## Sr2CaTe3 (P-3m1)
r²SCAN+rVV10 results
average partial charge on strontium by Bader partitioning: 1.48 e
average partial charge on calcium by Bader partitioning: 1.49 e
average partial charge on tellurium by Bader partitioning: -1.48 e